Simulation summary

Within r2SCAN meta-GGA, the (110) facet of orthorhombic Sc4S3 (space group Cmmm, orthorhombic) (terminated by half a layer of S over 2 Sc) is found to have a scalar surface stress ½ Tr f (positive if tensile) of 1.2 N/m.
Within r2SCAN meta-GGA, monoclinic La2Se3O12 (space group C2/c, monoclinic) is found to have an electron effective mass along [001] of 1.3 m₀, an electron effective mass along the b axis of 1.3 m₀ and an electron effective mass perpendicular to the bc plane of 3.9 m₀.
Within r²SCAN+rVV10, monoclinic ThAg2Ba2Se5 (space group C2/m, monoclinic) is found to have an average volume per atom of 28.5 A^3/atom.
Within r²SCAN shifted to the HSE06 gap, YWN3 (space group R3c) is found to have a refractive index n (λ → ∞) of 3.17, an ion-clamped dielectric constant of 10.0, a RI at 589 nm of 3.56, a birefringence in the long-wavelength limit of 0.399, a birefringence Δn at 589 nm of 0.542 and an E_onset (direct absorption, α = 1/μm) of 2.61 eV.
Within r²SCAN+rVV10, the ThH2-type Pt2Si(100)/Al3Sc(111) interface (remark: this method failed its lab check) is found to have an ideal work of separation of 3.15 J m-2, a W_ad (capped at 2γ_metal) of 3.00 J m-2 and a contact angle of 0 °.
Within r²SCAN+rVV10, the (010) facet of orthorhombic AlHf3O (space group Cmcm, orthorhombic) is found to have an electron work function of 3.63 eV.
tetragonal Al3MgBa (space group I-4m2, tetragonal) was studied in DFT-LDA, where its average volume per atom equals 23.7 A^3/atom.
Within DD-r²SCANH, tetragonal Li3KSiO4 (space group I4/m, tetragonal) is found to have a theoretical bandgap energy of 9.09 eV.